1. MnGe2Te2F2 (space group No. 115): r2SCAN gap slope with pressure -5.1 meV/GPa, calculated gap slope with log volume 0.29 eV, log moment slope with log volume 0.22, hydrostatic bulk modulus 56.7 GPa
2. Li3CeBi2 (space group P-3m1): r2SCAN gap slope with pressure -46.3 meV/GPa, calculated gap slope with log volume 1.80 eV, calculated least direct gap slope with log volume 3.35 eV, log moment slope with log volume 0.19, hydrostatic bulk modulus 38.9 GPa